Simulation summary

CuZn2AlS4 (#121), Cu-on-Zn antisite (Cu_Zn), in the growth environment that most promotes this defect; r2SCAN with HSE06 band edges (remark: further charges may be stable); formation energy with Fermi level at valence band top (charge 0) 0.18 eV; formation energy with Fermi level at valence band top (charge -1) 1.28 eV
ZrVSi2O7 (#5), AFM, alternating (001) planes; mBEEF; largest spin moment on one atom 2.669 μB
MoIr2Zn (Cmmm); r2SCAN; lattice constant a 3.983 Å; lattice constant b 3.987 Å; lattice constant c 7.154 Å; density 15.95 g/cm³; mean distance to the nearest neighbour 2.666 Å; mean distance from Mo to its 12 nearest neighbours 2.739 Å
amorphous Fe72Co15B13 (at.%); r2SCAN (remark: a learned potential made the glass; this method failed its lab check); vibrational thermal conductivity at 300 K 0.93 W/(m K)
ordered RbBeBr0.5Cl2.5 (#8); AM05 (remark: doubtful: it includes the strain energy of another functional's geometry); energy of mixing from RbBeCl3 and RbBeBr3 in the Cmc21 structure 3.231 meV/atom
DyFe4Al8 (#139); r2SCAN (remark: 4f moments left out); magnetic moment 0.54 μB/atom
Rb2LiBP2 (#12); r2SCAN+rVV10; hole mass (at 10° from c) 0.79 m_e; hole mass (along b) 0.86 m_e; hole mass (at 10° from the normal to the bc plane) 4.5 m_e
ilmenite CdSnO3 (R-3), -2.4% uniaxial strain along [1-100]; PBEsol; energy relative to the unstrained cell 3.950 meV/atom; uniaxial stress, positive in tension -4.002 GPa
HfSiGe2O8 (#12), C2/m-ordered, unlike-pair fraction 33%; MACE-MPA-0 (machine-learned potential); energy relative to the C2/m order with 67% unlike pairs 20.62 meV/atom
ordered TiMnIrGa0.5Al0.5 (#21); r2SCAN; largest spin moment within a sphere 3.66 μB; best other order less best altermagnet -18 meV per magnetic atom
Ti4CoIr3 (#139); r2SCAN; quadrupole coupling size (Co) 15.6 MHz; highest NQR line (Co) 3.35 MHz
K2TeBr4 (#139); r2SCAN+rVV10; density 3.62 g/cm³; energy above competing phases 45 meV/atom; cohesive energy 2.73 eV/atom
Ba2ZnSbP (#11); r2SCAN+rVV10 (remark: without LO-TO splitting); highest zone-center phonon 352 cm-1
V12Co3Ni (#47); r2SCAN; permittivity at 633 nm (ε1) -13; permittivity at 633 nm (ε2) 42
ordered Mg0.5Zn0.5O (#26), missing Mg atom (v_Mg), in the growth environment that most promotes this defect; r2SCAN with HSE06 band edges; formation energy with Fermi level at valence band top (charge +2) 3.17 eV; formation energy with Fermi level at valence band top (charge -1) 5.55 eV; formation energy with Fermi level at valence band top (charge -2) 7.82 eV
HfGeTe4 (Cmc21), neutral Te vacancy, site 4a at 0 0.48 0.47, Te-rich; r2SCAN+rVV10; formation energy 0.62 eV
Sr3Co(CN)3 (P63/m), (10-10) surface, ending in N over Sr, from the bulk band edges; HSE06; surface electron affinity 0.94 eV
TaFe2Rh (#139); HSEsol (remark: doubtful: it relaxed to a cell whose proportions differ from the given one's by over 8%); lowest optical phonon at the zone centre (negative if imaginary) 120.6 cm⁻¹
Ra3USe7 (#44); r2SCAN+rVV10; volume 32.5 Å³/atom
Ta3CSb (Cmcm); r2SCAN; bulk modulus 181 GPa
C3H12BN (#160); r2SCAN+rVV10; electron density of states mass 1.8 m_e; effective density of conduction states at 300 K 5.9e+19 per cm³; distance to the next conduction band 1.18 eV; hole mass 5.1 m_e; hole density of states mass 16 m_e; effective density of valence states at 300 K 1.6e+21 per cm³
ErPt2 (Fd-3m); r2SCAN; bulk modulus 186 GPa
CaYCu2Ge2 (P-3m1); r2SCAN; bulk modulus 75 GPa
Mg2(BO3)F (#62); r2SCAN; electron Frohlich coupling 2.36; electron polaron binding 192 meV; electron polaron mass 0.76 m_e; hole Frohlich coupling 11.8; mean longitudinal polar phonon 78 meV
FeAl4O7 (#63); r2SCAN+U; energy above hull 81 meV/atom; density 3.34 g/cm³
L12 TaIr3, In on the Ir site (In_Ir), 1 out of 24; r2SCAN+SOC; substitution energy 1.87 eV
rhombohedral Sb2Te3; r2SCAN+rVV10; formation energy -0.13 eV/atom [measured: formation enthalpy = -56.5 kJ/mol (rhombohedral, 298 K)]
InBPAs (#25); PBEsol; density of states within about 0.2 eV of the Fermi level 0.105 states/eV per atom; shear modulus (Hill average) 41.03 GPa; Young's modulus (Hill average) 106.8 GPa; Poisson's ratio (Hill average) 0.301; Vickers hardness (empirical estimate) 6.195 GPa; longitudinal speed of sound in a polycrystal 5.301 km/s
TaCoNi14 (#38); r2SCAN; plasma frequency 3.37 eV; rms Fermi velocity 2.01 ×10⁵ m/s; resistivity times mean free path 11.0 ×10⁻¹⁶ Ω m²; lowest plasma frequency 2.84 eV; highest plasma frequency 3.66 eV; resistivity times mean free path along best axis 9.27 ×10⁻¹⁶ Ω m²
Ba3MgPt2O9 (#194), at T = 300 K; r2SCAN; median free path (heat carriers) 27 nm; median speed (heat carriers) 2.4 km/s; median lifetime (heat carriers) 11 ps
HfZr2Se6 (#164); r2SCAN+rVV10; electron mass (in the ab plane) 0.42 m_e; electron mass (along c) 3.6 m_e
AmBr2F (#8); HSE06; calculated band gap 2.52 eV